Computed values

r2SCAN with the coupling to phonons run on Sr3In2Ge (space group Cmcm, No. 63) finished: Sommerfeld constant from r2SCAN with any spin-orbit coupling correction included = 7.47 mJ/(mol K²)
r2SCAN with the coupling to phonons run on pyrite-type RhSe2 (space group Pa-3, No. 205) finished: Sommerfeld constant from r2SCAN with any spin-orbit coupling correction included = 10.17 mJ/(mol K²)
Eliashberg theory (on r2SCAN's linear response, with PBEsol's spin-orbit correction) run on YPdAu2 (space group Pmmn) finished: Sommerfeld constant from r2SCAN with any spin-orbit coupling correction included = 4.18 mJ/(mol K²), superconducting transition temperature from anisotropic Eliashberg theory in r2SCAN, including any correction for spin-orbit coupling = 0.0 K, electron-phonon coupling parameter λel-ph = 0.26, superconducting Tc within the isotropic approximation to Eliashberg theory = 0.0 K, λep⟨(ħω)²⟩ in r²SCAN, including any correction for spin–orbit coupling = 44 meV², α²F-weighted log-average phonon energy from r2SCAN, including any correction for SOC = 10.9 meV
Eliashberg theory (on r2SCAN's linear response, with PBEsol's spin-orbit correction) run on Mg6Ir (space group Cmcm, No. 63) finished: Sommerfeld constant from r2SCAN with any spin-orbit coupling correction included = 9.83 mJ/(mol K²), superconducting transition temperature from anisotropic Eliashberg theory in r2SCAN, including any correction for spin-orbit coupling = 0.0 K, electron-phonon coupling parameter λel-ph = 0.33, superconducting Tc within the isotropic approximation to Eliashberg theory = 0.0 K, λep⟨(ħω)²⟩ in r²SCAN, including any correction for spin–orbit coupling = 136 meV², α²F-weighted log-average phonon energy from r2SCAN, including any correction for SOC = 14.8 meV
r2SCAN with the coupling to phonons run on ZrNbB4 (space group P6/mmm, No. 191) finished: Sommerfeld constant from r2SCAN with any spin-orbit coupling correction included = 4.34 mJ/(mol K²)
r2SCAN with the coupling to phonons run on In3S4 (space group C2/m, No. 12) finished: Sommerfeld constant from r2SCAN with any spin-orbit coupling correction included = 4.44 mJ/(mol K²)
Eliashberg theory (on r2SCAN's linear response, with PBEsol's spin-orbit correction) run on Ta2Te2S (space group P21/m, No. 11) finished: Sommerfeld constant from r2SCAN with any spin-orbit coupling correction included = 6.97 mJ/(mol K²), superconducting transition temperature from anisotropic Eliashberg theory in r2SCAN, including any correction for spin-orbit coupling = 3.0 K, electron-phonon coupling strength from r²SCAN with any correction for spin-orbit interaction = 0.68, r2SCAN-based isotropic Migdal–Eliashberg critical temperature corrected for spin-orbit interaction where applicable = 2.4 K, relative width of the superconducting gap distribution on the Fermi surface in r2SCAN, with any spin-orbit coupling correction = 85 %, clean-limit London penetration depth (r2SCAN, with any spin-orbit correction) = 154 nm
r2SCAN with the coupling to phonons run on Mg7B10O2 (space group R-3m, No. 166), spin-orbit: if heavy finished: Sommerfeld constant from r2SCAN with any spin-orbit coupling correction included = 10.50 mJ/(mol K²)
Eliashberg theory (on r2SCAN's linear response, with PBEsol's spin-orbit correction) run on Rh3Te4 (space group C2/m, No. 12) finished: Sommerfeld constant from r2SCAN with any spin-orbit coupling correction included = 11.13 mJ/(mol K²), superconducting transition temperature from anisotropic Eliashberg theory in r2SCAN, including any correction for spin-orbit coupling = 1.4 K, electron-phonon coupling parameter λel-ph = 0.53, superconducting Tc within the isotropic approximation to Eliashberg theory = 1.2 K, relative width of the superconducting gap distribution on the Fermi surface in r2SCAN, with any spin-orbit coupling correction = 59 %, clean-limit London penetration depth (r2SCAN, with any spin-orbit correction) = 76 nm
r2SCAN with the coupling to phonons run on ScNb5Cu3 (space group P4/nmm, No. 129), spin-orbit: if heavy finished: Sommerfeld constant from r2SCAN with any spin-orbit coupling correction included = 32.88 mJ/(mol K²)
Eliashberg theory (on r2SCAN's linear response, with PBEsol's spin-orbit correction) run on Ta5B6 (space group Cmmm, No. 65) finished: Sommerfeld constant from r2SCAN with any spin-orbit coupling correction included = 8.20 mJ/(mol K²), superconducting transition temperature from anisotropic Eliashberg theory in r2SCAN, including any correction for spin-orbit coupling = 0.2 K, electron-phonon coupling parameter λel-ph = 0.35, superconducting Tc within the isotropic approximation to Eliashberg theory = 0.0 K, λep⟨(ħω)²⟩ in r²SCAN, including any correction for spin–orbit coupling = 681 meV², α²F-weighted log-average phonon energy from r2SCAN, including any correction for SOC = 29.9 meV
r2SCAN with the coupling to phonons run on Sc4ZrN5 (space group Immm) finished: Sommerfeld constant from r2SCAN with any spin-orbit coupling correction included = 4.17 mJ/(mol K²)